Compound; Symmetry; Method; zz component of the Li electric-field-gradient tensor in its principal axis system [×10²¹ V/m²]
LiTl4Pa3Se8; R-3m; r2SCAN+rVV10; 0.00